| compound | space group | case | theory | remark | result | experiment |
|---|---|---|---|---|---|---|
| Mg2ScNi3 | #123 | - | MACE-MPA-0 (machine-learned potential) | - | volume 14.7 Å³/atom | - |
| Rb2WO4 | C2/m | interstitial O | DFT-HSE06 | - | transition level above valence band (+1/0) 0.34 eV; transition level below conduction band (+1/0) 5.84 eV; transition level above valence band (0/-1) 3.57 eV; transition level below conduction band (0/-1) 2.60 eV; transition level above valence band (-1/-2) 4.88 eV; transition level below conduction band (-1/-2) 1.30 eV | - |
| Hf2Zr4Pt3Rh3 | #47 | 1/1 superlattice | vdW-DF2 | - | density of states within about 0.4 eV of the Fermi level 0.608 states/eV per atom | - |
| Mn2FeZnN | #123 | - | DFT-r2SCAN | - | bulk modulus 144 GPa | - |
| CeMn2GaO6 | #146 | - | r2SCAN+U | - | energy above hull 153 meV/atom; density 6.08 g/cm³ | - |
| EuPt2H6 | #123 | - | DFT-r2SCAN | - | states at the Fermi level per eV per atom of its element (Eu 5d) 0.16; states at the Fermi level per eV per atom of its element (Eu 4f) 1.57; states at the Fermi level per eV per atom of its element (Pt 5d) 0.18; states at the Fermi level per eV per atom of its element (H 1s) 0.046 | - |
| PdCrO4 | #65 | - | r2SCAN+U and HSE06 | - | highest polar longitudinal frequency 819 cm-1 | - |
| SrBr2·H2O | #62 | - | DFT-r2SCAN | - | field gradient Vzz (Sr) -3.82 ×10²¹ V/m²; field gradient's asymmetry (Sr) 0.27; quadrupole coupling size (Sr) 28.2 MHz; highest NQR line (Sr) 4.67 MHz; field gradient Vzz (O) -13.8 ×10²¹ V/m²; field gradient's asymmetry (O) 0.81 | - |
| alpha-PbO2-type zinc fluoride | - | - | DFT-HSE06 | - | formation energy -2.49 eV/atom | ZnF2 (P42/mnm): formation enthalpy -764.4 kJ/mol (298 K, fluorine bomb calorimetry) |
| Co2MoAl | P4/mmm | - | DFT-r2SCAN | - | states at the Fermi level 0.32 per eV per atom | - |
| K3AlBi2 | #72 | - | r2SCAN shifted to the HSE06 gap + SOC | - | refractive index at long wavelengths 3.07; electronic permittivity 9.45; refractive index at 589 nm 3.24; birefringence at long wavelengths 0.289; birefringence at 589 nm 0.804; onset of direct absorption at 1 per μm 0.73 eV | - |
| AgCdInS3 | #8 | - | GW (G0W0@r2SCAN) | - | quasiparticle weight at valence top 0.75; quasiparticle weight at conduction bottom 0.80 | - |
| Ba2Ag6Ga3 | #189 | - | DFT-r2SCAN | - | field gradient Vzz (Ba) -3.65 ×10²¹ V/m²; field gradient's asymmetry (Ba) 0.00; quadrupole coupling size (Ba) 20.8 MHz; highest NQR line (Ba) 10.4 MHz; field gradient Vzz (Ga) -0.99 ×10²¹ V/m²; field gradient's asymmetry (Ga) 0.74 | - |
| MgCdHg2Se4 | P-1 | -1.2% biaxial strain in the (010) plane | PET-MAD-S 1.6 (machine-learned potential) | - | volume 26.8 Å³/atom | - |
| KZn2(BO3)Cl2 | R32 | - | DFT-r2SCAN | signs depend on the cell's orientation | piezoelectric stress coefficient (e11) 0.13 C/m²; piezoelectric stress coefficient (e14) -0.02 C/m² | - |
| Ca3Ge5 | P-62m | - | DFT-r2SCAN | - | resistivity times mean free path along worst axis 35.8 ×10⁻¹⁶ Ω m² | - |
| zinc-blende indium phosphide | #216 | beryllium–magnesium defect pair (BeIn–MgIn) | DFT-HSE06 | - | binding energy (positive if they attract) (Be_In(-1) + Mg_In(-1) + 2 h⁺ → Be_In–Mg_In(0)) 0.31 eV; binding energy (positive if they attract) (Be_In(-1) + Mg_In(-1) → Be_In–Mg_In(-2)) -0.29 eV | - |
| MnFeCoSn | #47 | - | DFT-HSE06 | doubtful: it relaxed to a cell whose proportions differ from the given one's by over 8% | volume 15.5 Å³/atom | - |
| InS | P63/mmc | - | HSE06 + SOC | - | undoped conductivity over relaxation time (900 K) 0.00012 ×10¹⁸ per Ω m s | - |
| SrCu3Al2 | #63 | - | DFT-r2SCAN | - | reflectance (450 nm) 51 %; reflectance (550 nm) 58 %; reflectance (633 nm) 58 %; reflectance (650 nm) 58 % | - |
| Sr2GeTe2S2 | #11 | - | r2SCAN+rVV10 | - | elastic constant (C11) 57.5 GPa; elastic constant (C12) 23.9 GPa; elastic constant (C13) 22.9 GPa; elastic constant (C22) 66.4 GPa; elastic constant (C23) 19.4 GPa; elastic constant (C33) 67.5 GPa | - |
| NaSF5 | #62 | - | DFT-r2SCAN | - | energy above hull 60 meV/atom; cohesive energy 3.26 eV/atom; density 2.55 g/cm³ | - |
| Hf4GaSnN2 | #187 | - | DFT-r2SCAN | - | absorption of a small sphere in water (400 to 700 nm) 13 μm²/μm³; absorption of a small sphere in water (700 to 1350 nm) 5.9 μm²/μm³ | - |
| LaAgMgTe3 | #11 | - | r2SCAN+rVV10 and r2SCAN | - | electron Frohlich coupling 0.929; electron polaron binding 20 meV; electron polaron mass 0.49 m_e; hole Frohlich coupling 1.02; hole polaron binding 22 meV; hole polaron mass 0.58 m_e | - |